Computed values

r²SCAN predicts that AgAlZr6 [I4/mmm, no. 139] has a Vzz at the Ag nucleus of -0.47 ×10²¹ V/m², an EFG asymmetry (Ag) of 0.00, a Vzz at the Al nucleus of -1.41 ×10²¹ V/m², an EFG asymmetry (Al) of 0.00, an absolute value of the nuclear quadrupole coupling constant of aluminum of 4.99 MHz and a highest nuclear quadrupole resonance frequency of aluminum of 1.50 MHz.

r²SCAN gives CsRbGa2As2O7 [Imm2] a Vzz at the As nucleus of -24.4 ×10²¹ V/m², an EFG asymmetry (As) of 0.07, an absolute value of the nuclear quadrupole coupling constant of arsenic of 184 MHz and a highest nuclear quadrupole resonance frequency of arsenic of 92.0 MHz.

r2SCAN+rVV10 predicts that La7NBr12 [R-3] has a Vzz at the N nucleus of -0.56 ×10²¹ V/m², an EFG asymmetry (N) of 0.00, an absolute value of the nuclear quadrupole coupling constant of nitrogen of 0.279 MHz and a highest nuclear quadrupole resonance frequency of nitrogen of 0.209 MHz.

r²SCAN gives GaGe4La2Ni3 [P-4m2, no. 115] a Vzz at the La nucleus of 5.10 ×10²¹ V/m², an EFG asymmetry (La) of 0.84, an absolute value of the nuclear quadrupole coupling constant of lanthanum of 25.4 MHz, a highest nuclear quadrupole resonance frequency of lanthanum of 5.03 MHz, a Vzz at the Ga nucleus of -4.52 ×10²¹ V/m² and an EFG asymmetry (Ga) of 0.00.

r2SCAN+rVV10 gives KTlSiS3 [C2/m] a Vzz at the K nucleus of 1.26 ×10²¹ V/m², an EFG asymmetry (K) of 0.27, an absolute value of the nuclear quadrupole coupling constant of potassium of 1.83 MHz, a highest nuclear quadrupole resonance frequency of potassium of 0.928 MHz, a Vzz at the Tl nucleus of -10.2 ×10²¹ V/m² and an EFG asymmetry (Tl) of 0.20.

r²SCAN gives IrLi4O6Sn [C2, no. 5] a Vzz at the Sn nucleus of 4.15 ×10²¹ V/m² and an EFG asymmetry (Sn) of 0.12.

r2SCAN+rVV10 predicts that AgCl6RbTe [P312, no. 149] has a Vzz at the Te nucleus of -0.37 ×10²¹ V/m², an EFG asymmetry (Te) of 0.00, a Vzz at the Cl nucleus of 15.9 ×10²¹ V/m², an EFG asymmetry (Cl) of 0.31, an absolute value of the nuclear quadrupole coupling constant of chlorine of 31.3 MHz and a highest nuclear quadrupole resonance frequency of chlorine of 15.9 MHz.

r2SCAN+rVV10 gives BaLaPd2Sb2 [P-3m1, no. 164] a Vzz at the Ba nucleus of -5.21 ×10²¹ V/m², an EFG asymmetry (Ba) of 0.00, an absolute value of the nuclear quadrupole coupling constant of barium of 29.8 MHz, a highest nuclear quadrupole resonance frequency of barium of 14.9 MHz, a Vzz at the La nucleus of -0.91 ×10²¹ V/m² and an EFG asymmetry (La) of 0.00.

r2SCAN+rVV10 predicts that Cu2Rb2Se4Zr [C2/m, no. 12] has a Vzz at the Rb nucleus of -4.23 ×10²¹ V/m², an EFG asymmetry (Rb) of 0.04, an absolute value of the nuclear quadrupole coupling constant of rubidium of 13.6 MHz, a highest nuclear quadrupole resonance frequency of rubidium of 6.82 MHz, a Vzz at the Cu nucleus of 1.42 ×10²¹ V/m² and an EFG asymmetry (Cu) of 0.81.

r²SCAN gives Na4PaHf3S8 [R-3m] a Vzz at the Hf nucleus of 4.94 ×10²¹ V/m², an EFG asymmetry (Hf) of 0.67, an absolute value of the nuclear quadrupole coupling constant of hafnium of 402 MHz and a highest nuclear quadrupole resonance frequency of hafnium of 82.1 MHz.

r2SCAN+rVV10 gives FH3O4S [Pnma, no. 62] a Vzz at the S nucleus of 8.93 ×10²¹ V/m², an EFG asymmetry (S) of 0.03, an absolute value of the nuclear quadrupole coupling constant of sulfur of 15.0 MHz, a highest nuclear quadrupole resonance frequency of sulfur of 7.49 MHz, a Vzz at the F nucleus of 24.0 ×10²¹ V/m² and an EFG asymmetry (F) of 0.01.

r²SCAN gives IO4PSr2 [P2_1/c, no. 14] a Vzz at the P nucleus of -0.89 ×10²¹ V/m², an EFG asymmetry (P) of 0.26, a Vzz at the I nucleus of -3.49 ×10²¹ V/m², an EFG asymmetry (I) of 0.88, an absolute value of the nuclear quadrupole coupling constant of iodine of 58.1 MHz and a highest nuclear quadrupole resonance frequency of iodine of 15.7 MHz.

r²SCAN gives CaAu3Sn [P4/nmm] a Vzz at the Ca nucleus of 1.00 ×10²¹ V/m², an EFG asymmetry (Ca) of 0.00, an absolute value of the nuclear quadrupole coupling constant of calcium of 0.986 MHz, a highest nuclear quadrupole resonance frequency of calcium of 0.211 MHz, a Vzz at the Sn nucleus of 2.40 ×10²¹ V/m² and an EFG asymmetry (Sn) of 0.00.

r2SCAN+rVV10 gives As2AuCuRb4 [C2/m, no. 12] a Vzz at the Rb nucleus of -3.06 ×10²¹ V/m², an EFG asymmetry (Rb) of 0.38, an absolute value of the nuclear quadrupole coupling constant of rubidium of 9.89 MHz, a highest nuclear quadrupole resonance frequency of rubidium of 5.07 MHz, a Vzz at the Cu nucleus of -8.63 ×10²¹ V/m² and an EFG asymmetry (Cu) of 0.01.

r²SCAN predicts that Ta4SnGeC2 [P-6m2] has a Vzz at the C nucleus of -0.03 ×10²¹ V/m².

r2SCAN+rVV10 predicts that Rb2PtI5 [Cmmm] has a Vzz at the Rb nucleus of 2.66 ×10²¹ V/m², an EFG asymmetry (Rb) of 0.28, an absolute value of the nuclear quadrupole coupling constant of rubidium of 8.60 MHz and a highest nuclear quadrupole resonance frequency of rubidium of 4.36 MHz.